DFT results

## InRh₂Ti (Fm-3m, #225)
DFT-LDA results
mean density of states in a window of roughly ±0.2 eV centred on EF: 0.912 states/eV per atom
average Fermi velocity: 2.471 10⁵ m/s